DFT results

compound, symmetry, functional, result
2H delafossite silver aluminium oxide, -, DFT-r2SCAN, cell volume (8 atoms) 88.08 Å³; volume per atom 11.01 Å³
Fe2Mn5CoAl4, I4mm, MACE-MPA-0 (machine-learned potential), cell volume (24 atoms) 293.2 Å³; volume per atom 12.22 Å³